Computed values

BaSrLa2 (P4mm) was studied in r²SCAN, where its total spin moment per formula unit equals 0.10 μB. Within HSEsol, Ni₃TeO₆ (R3) (remark: not the ground state) is found to have a total spin moment per formula unit of 6.0 μB. Within r²SCAN, Ta₃₂SrBa₇O₈₈ (P312) is found to have a total spin moment per formula unit of 0.00 μB. Within r²SCAN, PtMn₂Ti (F4̄3m) is found to have a total spin moment per formula unit of 0.2 μB. Within r²SCAN+rVV10, La₂O₃Te (Cc) is found to have a total spin moment per formula unit of 0.00 μB. Within r²SCAN+U, Al₃MnO₆ (P1) (remark: the magnetic order is undecided) is found to have a total spin moment per formula unit of 4.0 μB. Sn₆Mn₆Zr (P6/mmm) was studied in PBE, where its total spin moment per formula unit equals 0.00 μB. Pb3IF5 (P-6m2) was studied in r²SCAN, where its total spin moment per formula unit equals 0.00 μB. Within r²SCAN+rVV10, Ti₃Te₅ (P1̄) is found to have a total spin moment per formula unit of 1.08 μB. Within HSE06+D3, ZnCu₂SiTeSe₃ (P1) is found to have a total spin moment per formula unit of 0.00 μB. Within PBEsol, Mn3Rh (P-4m2) is found to have a total spin moment per formula unit of 0.00 μB. Within r²SCAN+U, Cr₂Ba₂CsF₁₁ (I4/mmm) is found to have a total spin moment per formula unit of 0.00 μB. Within HSE06, CuNi₆Ru (P4/mmm) is found to have a total spin moment per formula unit of 6.73 μB. Within r²SCAN+rVV10, H₃OI (R3m) is found to have a total spin moment per formula unit of 0.00 μB. RhSrP (P2₁3) was studied in r²SCAN, where its total spin moment per formula unit equals 0.00 μB. K3CoAs2 (C2/m) was studied in r²SCAN, where its total spin moment per formula unit equals 0.00 μB. NiRe (P6̄m2) was studied in PBE, where its total spin moment per formula unit equals 0.00 μB. Pd₃Te₂ (Ibam) was studied in r²SCAN, where its total spin moment per formula unit equals 0.00 μB. Within r²SCAN, CaC2-type BaO₂ is found to have a total spin moment per formula unit of 0.00 μB. Within r²SCAN, RuMnTiZr₃O (F4̄3m) is found to have a total spin moment per formula unit of 0.00 μB. ZrTaMn2Ni4Sb4 (I-4) was studied in r²SCAN, where its total spin moment per formula unit equals 9.33 μB. OsCuBa₂O₆ (I4/mmm) was studied in r²SCAN (remark: the magnetic order is undecided), where its total spin moment per formula unit equals 2.59 μB. Within r²SCAN, BN (F4̄3m) is found to have a total spin moment per formula unit of 0.00 μB. Within PBEsol, NiRb₂Cl₅ (I4mm) is found to have a total spin moment per formula unit of 1.00 μB.